Calculations on Hg_Al in AgHg2AlTe4 in I-42m, No. 121 with r2SCAN+rVV10 with HSE06 band edges yield a trap level E_t − E_v (0/−1) of 0.13 eV and a trap depth E_c − E_t (0/−1) of 0.84 eV.

Calculations on B_N in cubic boron nitride with HSE06 yield a trap level E_t − E_v (+2/+1) of 0.35 eV, a trap depth E_c − E_t (+2/+1) of 5.45 eV, a trap level E_t − E_v (+1/0) of 1.39 eV, a trap depth E_c − E_t (+1/0) of 4.40 eV, a trap level E_t − E_v (0/−1) of 2.61 eV and a trap depth E_c − E_t (0/−1) of 3.19 eV.

With r2SCAN with HSE06 band edges, we obtain for V_Ir in IrPTe in Pbca, No. 61 (remark: further charges may be stable) a trap level E_t − E_v (−1/−2) of 1.07 eV, a trap depth E_c − E_t (−1/−2) of 0.46 eV, a trap level E_t − E_v (−2/−3) of 1.39 eV and a trap depth E_c − E_t (−2/−3) of 0.14 eV.

Calculations on O_As in SrAs in P-62m, No. 189 (4h (1/3, 2/3, z) site with z = 0.21) with r2SCAN+rVV10 with HSE06 band edges (remark: further charges may be stable) yield a trap level E_t − E_v (0/−1) of 0.14 eV and a trap depth E_c − E_t (0/−1) of 0.51 eV.